First-principles data

HSE06+D3 predicts that Sr3Cu2O6 (Cmmm) has a magnetic moment of 0.00 μB/formula unit.

DFT (r2SCAN) gives hexagonal Al3 Ce1 Ni2 (#191) a magnetic moment of 0.00 μB per formula unit.

DFT (r2SCAN) predicts that K2MgTe2 (Ibam) has a total magnetic moment of 0.00 μB/formula unit.

PBE+U gives monoclinic Cr1 Mg1 O5 V1 (#15) (remark: another spin order may be lower) a magnetic moment of 3.00 μB/formula unit.